Computed values

dioptase (CuSiO<sub>3</sub>·H<sub>2</sub>O) by rev-vdW-DF2 => volume of the unit cell (hexagonal axes, Z = 18) 1452 Å³
LaYH<sub>6</sub>O<sub>6</sub> [P-6] by PBEsol => cell volume V (14 atoms) 128.2 Å³
Cu<sub>3</sub>TaAs<sub>2</sub>I<sub>2</sub> [Cm] by PBEsol => volume of the conventional unit cell 760.6 Å³, number of atoms in the cell 32
zinc-blende silicon carbide by RPBE => unit-cell volume 84.34 Å³, number of atoms in the cell 8
zinc metasilicate (ZnSiO<sub>3</sub>) [R3c] by rigid-ion Morse (force field) => volume of the unit cell (hexagonal axes, 30 atoms) 265.5 Å³
Cu<sub>2</sub>Ag [P-3m1] by HSE06 => unit cell volume (6 atoms) 84.33 Å³
Cu<sub>2</sub>NiAl [F-43m] by WC => unit cell volume (Z = 4) 187.4 Å³, volume per atom 11.71 Å³
LaTh<sub>2</sub>C<sub>2</sub> [P-3m1] by r2SCAN+rVV10 => volume of the unit cell (5 atoms) 117.2 Å³, volume per atom 23.44 Å³
K<sub>4</sub>Au<sub>2</sub>BiAs [Amm2] by r2SCAN+rVV10 => volume of the conventional unit cell 505.9 Å³, number of formula units Z 2, volume per atom 31.62 Å³
Ba<sub>2</sub>SO [P4/mmm] by PBEsol => cell volume V 108.7 Å³, number of atoms in the cell 4, volume per atom 27.17 Å³
BSb [F-43m] by LDA => unit cell volume 139.7 Å³, number of formula units Z 4
Ba<sub>2</sub>Hg [I4/mmm] by r2SCAN => cell volume (6 atoms) 274.3 Å³
Cs<sub>2</sub>SbCl<sub>6</sub> [I4<sub>1</sub>/amd] by PBEsol => unit-cell volume (Z = 8) 2206 Å³
MnFe4Co2Pd [I4/mmm] by PBEsol => volume of the unit cell (Z = 2) 188.1 Å³
Ru<sub>3</sub>Pt<sub>3</sub>Ag<sub>4</sub>Cu<sub>4</sub> [P-1] by r2SCAN => unit cell volume (Z = 1) 202.9 Å³
Hf<sub>2</sub>ZrTiO<sub>8</sub> [Imm2] by LDA => unit cell volume (24 atoms) 280.7 Å³, volume per atom 11.69 Å³
YNi<sub>2</sub>CuGa<sub>4</sub> [R-3m] by PBEsol => volume of the unit cell (hexagonal axes, 24 atoms) 360.3 Å³
MgHfPt<sub>2</sub> [Fm-3m] by r2SCAN => cell volume 272.0 Å³, number of formula units Z 4, volume per atom 17.00 Å³
BaGaAl [P4/nmm] by HSE06 => cell volume (Z = 2) 168.7 Å³
Ba3Cu4Sb4 [C2/m] by r2SCAN => volume of the conventional unit cell 589.3 Å³, number of formula units Z 2
TiRh<sub>2</sub>In [Fm-3m] by HSE06 => unit cell volume 245.9 Å³, number of atoms in the cell 16, volume per atom 15.37 Å³
Pd<sub>2</sub>TeSe<sub>3</sub> [P2<sub>1</sub>] by PET-OMat-S (machine-learned potential) => unit cell volume 261.4 Å³, number of formula units Z 2
K<sub>4</sub>Cu<sub>2</sub>Te<sub>2</sub>S [I-42m] by r2SCAN => cell volume V (Z = 4) 1123 Å³
Sr<sub>5</sub>P<sub>2</sub>O<sub>2</sub> [I4/mmm] by r2SCAN => unit cell volume (54 atoms) 1371 Å³